Computed values

## Y4Pt2In5 (P2/m, monoclinic)
r2SCAN results
cell volume V (11 atoms): 268.6 Å³

## CrNb2CN2 (Immm)
HSE06 results
cell volume V: 122.7 Å³
number of formula units Z: 2